| Compound | Space group | Functional | Energy separation between the two highest valence bands [eV] |
|---|---|---|---|
| YAg$_2$Cl$_5$ | C2/c | r²SCAN+rVV10 | 0.10 |
| SrMgSn$_2$Se$_4$ | P2/m | r²SCAN+rVV10 | 1.12 |
| C$_8$H$_{10}$Cl$_2$O$_2$Ru | P-1 | r²SCAN+rVV10 | 0.12 |
| K3Er2YS6 | C2/m | r²SCAN+rVV10 | 0.00 |